{"compound": "Hf2MnIr", "space_group": "P4/mmm, #123", "method": "PET-OMat-S (machine-learned potential)", "cell volume V (Z = 1) [Å³]": 66.24, "volume per atom [Å³]": 16.56}
{"compound": "HoCr3Mn4O12", "space_group": "Im-3, #204", "method": "PBE+U", "cell volume V [Å³]": 419.2, "number of formula units Z": 2}
{"compound": "pyrite platinum diphosphide", "method": "DFT-PBEsol", "cell volume V (Z = 4) [Å³]": 184.6}
{"compound": "GaTiTaO6", "space_group": "P4_2nm, #102", "method": "DFT (r2SCAN)", "cell volume V [Å³]": 192.6, "number of formula units Z": 2}
{"compound": "CsMgP", "space_group": "P4/nmm", "method": "r²SCAN+rVV10", "cell volume V [Å³]": 170.5, "number of formula units Z": 2}
{"compound": "Li7NbO6", "space_group": "R3, #146", "method": "DFT (r2SCAN)", "cell volume V (hexagonal axes) [Å³]": 383.9, "number of formula units Z": 3, "volume per atom [Å³]": 9.140}
{"compound": "STO", "space_group": "Amm2, #38", "method": "DFT-PBEsol", "cell volume V (10 atoms) [Å³]": 119.8}
{"compound": "BiTeSe", "space_group": "P-1, #2", "method": "r²SCAN+rVV10", "cell volume V [Å³]": 194.5, "number of formula units Z": 2}
{"compound": "CoPTe", "space_group": "P2_1/c, #14", "method": "DFT-PBEsol", "cell volume V [Å³]": 198.6, "number of atoms in the cell": 12}
{"compound": "ordered Sn0.25Si0.75O2", "space_group": "Immm, #71", "method": "DFT (r2SCAN)", "cell volume V (24 atoms) [Å³]": 212.5}
{"compound": "wurtzite cadmium telluride", "space_group": "P6_3mc, #186", "method": "DFT (r2SCAN)", "cell volume V [Å³]": 141.3, "number of formula units Z": 2}
{"compound": "Sr2PtB10", "space_group": "Pbam, #55", "method": "HSEsol", "cell volume V (26 atoms) [Å³]": 280.8}